Calculated properties

[r2SCAN+rVV10] LaGaO3 (100) grown on HgF2 (110): work of separation = 1.96 J/m², shortest distance across = 1.98 Å
[r2SCAN+rVV10] Ba (110) bonded to rock salt-type KBr (001) (remark: this method failed a lab check: a work of adhesion's change between two substrates): work of separation = 0.24 J/m², work of adhesion (at most twice the metal's surface energy) = 0.24 J/m², contact angle = 113 degrees
[r2SCAN+rVV10] RuB2 (100) grown on Ta2N (0001), lattice match 2: work of separation = 5.47 J/m², shortest distance across = 2.25 Å, contact potential = 0.247 eV
[r2SCAN+rVV10] Pt (001) bonded to C (0001) (graphite type) (remark: this method failed its lab check): work of separation = 0.58 J/m², work of adhesion (at most twice the metal's surface energy) = 0.58 J/m², contact angle = 140 degrees; vs expt.: Pt on C (graphite): work of adhesion = 1.83 J/m² (2073 K, liquid metal, contact angle)
[r2SCAN+rVV10] Pm-3m RuAl(110) on Cmcm ScGe(010): work of separation = 2.98 J/m², shortest distance across = 2.48 Å, contact potential = 1.94 eV
[r2SCAN+rVV10] P63/mmc C(0001) on P42/mnm GeO2(100) (remark: this method failed a lab check: work of separation): work of separation = 0.32 J/m²
[r2SCAN+rVV10] Fm-3m Cu(100) on C2/c MgGeO3(110), fit 2 (remark: this method failed a lab check: work of separation): work of separation = 0.834 J/m²
[r2SCAN+rVV10] Re (0001) bonded to fluorite-type CaF2 (111) (remark: this method failed a lab check: a work of adhesion's change between two substrates): work of separation = 0.560 J/m², work of adhesion (at most twice the metal's surface energy) = 0.559 J/m², contact angle = 146 degrees